When NiTeSe [No. 8] is calculated with r2SCAN+rVV10, the exfoliation energy normalised by in-plane area is 32.9 meV Å⁻², the E_exfoliation is 128 meV atom⁻¹, the single-layer electronic density of states at the Fermi energy is 0.57 per eV per atom, the vacuum level difference between the two sides of the monolayer is 0.87 eV and the monolayer thickness excluding van der Waals radii is 2.63 angstrom.
We ran r2SCAN on Ca2RuOsO6 [P21/m] and found that its N(E_F) with SOC is 0.16 per eV per atom and its atomisation energy per atom including spin-orbit effects is 5.55 eV atom⁻¹.
We ran r2SCAN on a neutral niobium vacancy in Y6NbO12 [No. 148] (Nb-rich) and found that its energy of formation with atoms fixed at their unrelaxed positions is 18.67 eV.
When Ta2CSe2 [No. 164] is calculated with r2SCAN+rVV10, the electric field gradient (EFG) V_zz at selenium nuclei is -5.42 ×10²¹ V/m² and the asymmetry parameter η of the Se EFG tensor is 0.00.
When LaRhIrSi2 [No. 119] is calculated with r2SCAN, the interband ε_2 averaged over 800–2500 nm is 25.
When Cs6ZnCoO5 [No. 8] is calculated with r2SCAN+U+rVV10, the effective mass of electrons at an angle of 9° to [10−1] is 0.51 mₑ and the m_e* perpendicular to that axis is 0.40 mₑ.
When Pd2AgGe4 [R-3m] is calculated with r2SCAN, the mean atomic volume is 18.3 Å³ per atom.
We ran r2SCAN on La4Pt3 [No. 167] and found that its theoretical E_g is 0.00 eV.